Calculated properties

Task: estimate the DFT (PBEsol) result for L12 Pd3Sn (space group Pm-3m).
Answer: cell volume (4 atoms) 62.75 Å³

Q: What does DFT (PBEsol) give for Mo2Co3Cu (space group R-3m)?
A: The volume of the unit cell (hexagonal axes) is 213.1 Å³, the number of atoms in the cell is 18 and the volume per atom is 11.84 Å³.